Calculated properties

Tm2AlSi2 (space group Immm, No. 71) by r2SCAN -> resistivity at 300 K 24 μΩ cm